Calculated properties

- BaPd2InSn [P4/nmm]: DFT-r2SCAN resistivity × MFP, worst axis 50.4 ×10⁻¹⁶ Ω m²
- La2Pt8Ge [Amm2]: DFT-r2SCAN resistivity × MFP, worst axis 26.4 ×10⁻¹⁶ Ω m²
- cementite (Fe3C) [Pnma]: DFT-r2SCAN resistivity × MFP, worst axis 15.7 ×10⁻¹⁶ Ω m², spin polarization P of the electric current 58 %
- iron monoaluminide (FeAl) [P4/mmm, #123]: DFT-r2SCAN resistivity × MFP, worst axis 11.1 ×10⁻¹⁶ Ω m²
- ZrIr5P [P4/mmm, #123]: DFT-r2SCAN resistivity × MFP, worst axis 13.8 ×10⁻¹⁶ Ω m²
- V2NiGa [P4/mmm, #123]: DFT-r2SCAN resistivity × MFP, worst axis 12.4 ×10⁻¹⁶ Ω m²
- Sc4AuC2As [P-6m2, #187]: DFT-r2SCAN resistivity × MFP, worst axis 269 ×10⁻¹⁶ Ω m², spin polarization P of the electric current -6 %
- Sc3PtO [Cmcm, #63]: DFT-r2SCAN resistivity × MFP, worst axis 39.4 ×10⁻¹⁶ Ω m²
- Sc4BBr6 [Pbam, #55]: r²SCAN+rVV10 resistivity × MFP, worst axis 379 ×10⁻¹⁶ Ω m²
- Y7RuBr12 [R-3, #148]: r²SCAN+rVV10 resistivity × MFP, worst axis 256 ×10⁻¹⁶ Ω m², spin polarization P of the electric current -100 %
- CaY2S3 [Immm, #71]: DFT-r2SCAN resistivity × MFP, worst axis 20.5 ×10⁻¹⁶ Ω m²
- Sr5In2Bi [I4/mcm, #140]: DFT-r2SCAN resistivity × MFP, worst axis 75.1 ×10⁻¹⁶ Ω m², spin polarization P of the electric current -8 %